[r²SCAN] Fe2Sc2GeSiB (space group Cm, no. 8): T_C = 287 K, mean-field ordering temperature = 452 K, Weiss temperature = -749 K, spin wave (SW) bandwidth W_SW = 322 meV
[HSE06] CoMgAg2F6 (space group P21/c, no. 14): magnitude of the largest Co magnetic moment within atomic spheres = 2.66 Bohr magnetons
[r²SCAN+rVV10] BaGeTe3 (space group C2/m, no. 12): formation energy relative to the convex hull = 98 meV/atom, cohesion energy = 3.59 eV atom⁻¹, volumetric mass density = 5.45 g cm⁻³, formation energy per atom including spin-orbit coupling = -0.824 eV atom⁻¹
[PBEsol] MgZn5Se2Te4 (space group P3m1): theoretical minimum direct band gap = 0.720 eV
[r²SCAN] hexagonal La2O3 (space group P-3m1, no. 164): volumetric mass density = 6.58 g cm⁻³, cohesion energy = 6.96 eV atom⁻¹; vs experiment: density 6.51 g/cm³ (hexagonal, X-ray), cohesive energy 7.052 eV per atom (heats of formation)
[PET-MAD-S 1.6 (machine-learned potential)] Fr2AgF6 (space group Fm-3m): E_form = -2.1 eV atom⁻¹
[r²SCAN] AlAu2Y6 (space group Immm, no. 71): Re(ε) at 633 nm = -5.5, Im(ε) at 633 nm = 15
[PBEsol] Fe3RuTa2 (space group P63/mmc, no. 194), (10-10) surface, film 8.2 angstroms in thickness: net magnetic moment μ = 0.6 μB/atom
[PET-OMAD-S+D3(BJ) (machine-learned potential)] Zn5Se4Te (space group I-4m2, no. 119), (100)-plane biaxial strain: +2%, cell clamped out of plane: frequency of the lowest Γ-point optical mode (negative values denote imaginary frequencies) = 45.09 cm-1
[HSE03] Sr2ZrTiN4 (space group P4mm), on the lattice of Ba2ZrTiN4: theoretical minimum direct band gap = 1.836 eV
[HSE06 + SOC] CaZrGeO5 (space group P-1), holes: maximum S²σ/τ at 300 K = 29 ×10¹⁰ W/(m K² s), maximum S²σ/τ at 600 K = 35 ×10¹⁰ W/(m K² s), maximum S²σ/τ at 900 K = 34 ×10¹⁰ W/(m K² s)
[r²SCAN+D3(BJ)] Ga2NP (space group Cm, no. 8): volumetric mass density = 4.959 g cm⁻³, average nearest-neighbor distance ⟨d_NN⟩ = 2.059 Å, mean shortest distance from Ga to any other atom = 2.023 Å
[r²SCAN+rVV10] Np3LiNa3Se8 (space group R-3m, no. 166): mean atoms-in-molecules (AIM) basin volume for Na = 9.6 Å^3, mean atoms-in-molecules (AIM) basin volume for Li = 4.1 Å^3, mean atoms-in-molecules (AIM) basin volume for Np = 20.2 Å^3, mean atoms-in-molecules (AIM) basin volume for Se = 37.8 Å^3
[r²SCAN] Ru2MoV (space group P4/mmm, no. 123): ρλ along the worst axis = 20.1 ×10⁻¹⁶ Ω m²
[r²SCAN+U] Ti2MnBa3O9 (space group P63mc, no. 186): electron occupation of the 5p subshell per barium atom = 5.9, occupied Ba 5p band center relative to the valence band maximum = -10.32 eV, electron occupation of the 3d subshell per manganese atom = 4.8, occupied Mn 3d band center relative to the valence band maximum = -3.72 eV, electron occupation of the 3d subshell per titanium atom = 2.0, occupied Ti 3d band center relative to the valence band maximum = -3.01 eV
[r²SCAN] IrLa2CaSr (space group P4/mmm, no. 123): EFG V_zz (Sr) = -0.61 ×10²¹ V/m², asymmetry parameter of the electric field gradient at Sr = 0.00, magnitude of C_Q(Sr) = 4.46 MHz, highest zero-field quadrupole resonance frequency of the Sr nuclei = 0.744 MHz, EFG V_zz (Ca) = -6.29 ×10²¹ V/m², asymmetry parameter of the electric field gradient at Ca = 0.00